DFT results

According to r2SCAN, CaYGe2 (Amm2) has a nearest neighbours (Ge–Ge) of 2.62 Å, a nearest neighbours (Ca–Ge) of 3.00 Å and a nearest neighbours (Y–Ge) of 3.02 Å. According to r2SCAN, Y2Ru2Al (Immm) has a mean on site force constant (Y) of 95 N/m, a mean on site force constant (Ru) of 92 N/m and a mean on site force constant (Al) of 113 N/m.